{"compound": "Mg3Ag2Ga4Al2", "space_group": "P-3m1", "method": "r2SCAN meta-GGA", "interband contribution to ε_2 at 3 eV": 18, "interband contribution to ε_2 at 5 eV": 2.9}
{"compound": "orthorhombic barium tin oxide Ba4Sn3O10(001) slab", "space_group": "Cmce, #64", "system": "outermost layer half a plane of O, subsurface O", "method": "r2SCAN meta-GGA", "energy of filled surface states above the top of the valence band [eV]": 0.15, "E_CBM − E_SS (lowest unoccupied surface state) [eV]": 0.42, "mean in-plane tensile surface stress [N/m]": -0.4}